(100) Ba2CuN2 surface (space group I4/mmm), 6.0 Å film
functional: PBEsol+DMFT
Sommerfeld parameter γ: 5.440 mJ/(mol K²)

MoRh4Zr5 (space group P4/mmm)
functional: PBEsol+DMFT
Sommerfeld parameter γ: 16.38 mJ/(mol K²)

CoPd2Zn (space group P4mm)
functional: PBEsol+DMFT
Sommerfeld parameter γ: 76.36 mJ/(mol K²)

O8TaTi3 (space group R-3)
functional: PBEsol+DMFT
Sommerfeld parameter γ: 31.43 mJ/(mol K²)

HfRuSi2Ti (space group I-4m2)
functional: PBEsol+DMFT
Sommerfeld parameter γ: 7.300 mJ/(mol K²)

CHf3N3Nb (space group P4/mmm)
functional: PBEsol+DMFT
Sommerfeld parameter γ: 6.304 mJ/(mol K²)

paramontroseite vanadium(IV) oxide (VO2) (space group Pnma), -1.2% biaxial strain in the (010) plane
functional: PBEsol+DMFT
Sommerfeld parameter γ: 25.962 mJ/(mol K²)

Hf2Mo (space group Cmcm)
functional: PBEsol+DMFT
Sommerfeld parameter γ: 8.388 mJ/(mol K²)

Ru3Ni (space group Imm2)
functional: PBEsol+DMFT
Sommerfeld parameter γ: 12.376 mJ/(mol K²)

N3NbTaV (space group P3)
functional: PBEsol+DMFT
Sommerfeld parameter γ: 4.014 mJ/(mol K²)

PtRu (space group P4/nmm)
functional: PBEsol+DMFT
Sommerfeld parameter γ: 4.492 mJ/(mol K²)

(001) MnSbTi surface (space group P4/nmm), 12.1 Å film
functional: PBEsol+DMFT
remark: doubtful: the k-mesh, or the interpolation on it, may be too coarse
Sommerfeld parameter γ: 3.960 mJ/(mol K²)

MoSSe3Sn (space group Pm)
functional: PBEsol+DMFT
Sommerfeld parameter γ: 4.122 mJ/(mol K²)

AgAl3CoNi (space group I4/mmm), I4/mmm order with 80% unlike pairs
functional: PBEsol+DMFT
Sommerfeld parameter γ: 10.086 mJ/(mol K²)

Co3Fe2Re3 (space group Pm)
functional: PBEsol+DMFT
Sommerfeld parameter γ: 61.688 mJ/(mol K²)

Mo2BSi (space group P63/mmc)
functional: PBEsol+DMFT
Sommerfeld parameter γ: 4.252 mJ/(mol K²)

WRuCoCu (space group Pmmm)
functional: PBEsol+DMFT
Sommerfeld parameter γ: 3.040 mJ/(mol K²)

HfZrMo2N4 (space group P3m1)
functional: PBEsol+DMFT
Sommerfeld parameter γ: 6.328 mJ/(mol K²)

Se6Te2TiZr3 (space group P3m1), at 4.5 GPa
functional: PBEsol+DMFT
Sommerfeld parameter γ: 6.36 mJ/(mol K²)

Fe2GePY (space group I4mm)
functional: PBEsol+DMFT
Sommerfeld parameter γ: 8.620 mJ/(mol K²)

(110) MgTiZr2 surface (space group P4/mmm), 4.3 Å film
functional: PBEsol+DMFT
Sommerfeld parameter γ: 13.032 mJ/(mol K²)

NbSi (space group Cmcm)
functional: PBEsol+DMFT
Sommerfeld parameter γ: 2.968 mJ/(mol K²)

ZrMn2P2 (space group I4/mmm)
functional: PBEsol+DMFT
Sommerfeld parameter γ: 13.395 mJ/(mol K²)

aluminium diboride (AlB2), (10-11)-oriented film, about 10 Å thick, with Ti for the outermost Al
functional: PBEsol+DMFT
Sommerfeld parameter γ: 3.567 mJ/(mol K²)